{"compound": "tetragonal Ti4FeZn(110) surface", "space_group": "P4/mmm", "system": "6.2 Å film", "method": "PBEsol+DMFT", "electronic specific-heat coefficient γ [mJ/(mol K²)]": 28.824}
{"compound": "tetragonal MnAlSi(001) surface", "space_group": "P4/nmm", "system": "11.4 Å film", "method": "PBEsol+DMFT", "electronic specific-heat coefficient γ [mJ/(mol K²)]": 30.81}